formula & space group & functional & result \\
\hline
WCrB & Immm & r²SCAN & unit cell volume (12 atoms) 129.5 Å³ \\
Sc$_{2}$SnC & P6$_{3}$/mmc & r²SCAN & unit cell volume 145.9 Å³; number of atoms in the cell 8 \\
ZrSnSe$_{4}$ & P$\bar{1}$ & r2SCAN+D3(BJ) & unit-cell volume (6 atoms) 156.9 Å³ \\
Zn$_{2}$CdIn$_{3}$P$_{3}$Se$_{3}$ & Cm & HSE06 & cell volume 609.7 Å³; number of atoms in the cell 24 \\